First-principles data

We ran HSE06 hybrid DFT on Tl2CeDySe4 [P2/m] (remark: 4f levels left out) and found that its computed band gap is 1.8 eV.

We ran HSE06 hybrid DFT on the (100) surface of YZnSn2 [P4/nmm] (4.3 Å film) and found that its computed band gap is 0.0 eV.

We ran r2SCAN+rVV10 on ZrTeS [No. 186] and found that its computed band gap is 0.0 eV.

We ran HSEsol on NbIrCo2 [No. 123] (+1.6% biaxial strain in the (110) plane, other dimensions held) and found that its computed band gap is 0.0 eV.

When SrYF5 [No. 123] (on the lattice of SrLaF5) is calculated with GW (G0W0@PBEsol), the computed band gap is 9.0 eV.

We ran r2SCAN+U on PbMn2F6 [Pnma] and found that its computed band gap is 4.0 eV.

We ran HSE06 hybrid DFT on C8H7N3 [No. 14] and found that its computed band gap is 4.4 eV.

We ran HSE06 hybrid DFT on NaNb2O4(PO4) [No. 19] and found that its computed band gap is 4.0 eV.

We ran HSE06 hybrid DFT on Li2ZnGeBr6 [No. 1] and found that its computed band gap is 4.0 eV.

We ran HSE06 hybrid DFT on ScMgZnAl [No. 216] and found that its computed band gap is 0.0 eV.

We ran HSE06 hybrid DFT on DyWB4 [No. 55] (remark: 4f levels left out) and found that its computed band gap is 0.4 eV.

We ran HSE06 hybrid DFT on Ni5SiAs [No. 123] (+0.5% uniaxial strain along [001]) and found that its computed band gap is 0.0 eV.

We ran HSE06 hybrid DFT on CuBeGaSe3 [No. 8] and found that its computed band gap is 1.8 eV.

We ran HSE06 hybrid DFT on NiAuSn [No. 139] (-1.5% uniaxial strain along [100]) and found that its computed band gap is 0.0 eV.

When Ta2CoNiSi4 [No. 6] is calculated with optPBE-vdW, the computed band gap is 0.0 eV.

We ran HSE06 hybrid DFT on a (110)-cut slab of CoPtCuAl5 (about 8 Å thick, with In for the outermost Al) and found that its computed band gap is 0.0 eV.

We ran HSE12 on a free-standing 2D crystal of CdI2-type calcium iodide [No. 164] (4 layers) and found that its computed band gap is 5.2 eV. Experiment gives bulk CaI2 (P-3m1) a band gap of 6.0 eV.

When C6H10N8O5 [No. 2] is calculated with HSE06 hybrid DFT, the computed band gap is 4.5 eV.

When ScZr4Ni5Sn5 [No. 160] is calculated with r2SCAN meta-GGA, the computed band gap is 0.0 eV.

We ran HSE06 hybrid DFT on K5(O2)Br3 [P4/mbm] and found that its computed band gap is 3.3 eV.

When CdInGaSe2Te2 [No. 5] is calculated with optB88-vdW, the computed band gap is 1.0 eV.

When CaFe3Ti4O12 [No. 146] is calculated with HSE06 hybrid DFT, the computed band gap is 2.2 eV.

When Ni2TiGe [No. 194] is calculated with HSE06 hybrid DFT, the computed band gap is 0.0 eV.

We ran HSE06 hybrid DFT on Mg4Be16Se17S3 [No. 115] and found that its computed band gap is 3.1 eV.